First-principles data

Formula, Symmetry, Case, Method, Result
KCeThTe6, "Amm2, #38", -, r2SCAN+rVV10, energy above hull (E_hull) 23 meV atom⁻¹; E_coh per atom 4.21 eV/atom; DOS at EF 0.40 per eV per atom; γ_band 8.55 mJ/(mol K²); ρ 6.12 g/cm3; formation energy E_f calculated with spin–orbit coupling (SOC) -1.252 eV/atom
CaIrGe2, "Cmcm, #63", -, DFT (r2SCAN), energy above hull (E_hull) 23 meV atom⁻¹; E_coh per atom 4.89 eV/atom; DOS at EF 0.42 per eV per atom; γ_band 3.96 mJ/(mol K²); ρ 7.84 g/cm3; formation energy E_f calculated with spin–orbit coupling (SOC) -0.638 eV/atom
Y3Rh2Ge, "Cmcm, #63", -, "PET-MAD, harmonic, at constant volume, on a structure that the potential relaxed and DFT didn't", harmonic heat capacity at 298 K by a learned potential 144.6 J/(mol K)
W2Fe3P, P63/mmc, "(10-10) surface, 12.3 Å film", PBEsol+DMFT, Sommerfeld parameter γ 54.354 mJ/(mol K²)
Zr3InN, "Cmcm, #63", -, "r2SCAN, harmonic, at constant volume", r2SCAN harmonic phonon heat capacity at 298 K 111.0 J/(mol K)
Co4ZnGaN2, "P-6m2, #187", -, PBEsol+DMFT, Sommerfeld parameter γ 13.400 mJ/(mol K²)
Tb2TiO5, "Pnma, #62", -, DFT (r2SCAN), heat capacity at constant volume (50 K) 24.0 J/(mol K); heat capacity at constant volume (100 K) 64.0 J/(mol K); heat capacity at constant volume (200 K) 124.0 J/(mol K); heat capacity at constant volume (298 K) 154.4 J/(mol K); heat capacity at constant volume (600 K) 185.6 J/(mol K); heat capacity at constant volume (1000 K) 194.4 J/(mol K)
KUO3I, "P21/m, #11", -, DFT (r2SCAN), S_vib at 50 K 36.0 J/(mol K); S_vib at 100 K 82.2 J/(mol K); S_vib at 200 K 151.2 J/(mol K); S_vib at 298 K 199.2 J/(mol K); S_vib at 600 K 294.0 J/(mol K); S_vib at 1000 K 368.4 J/(mol K)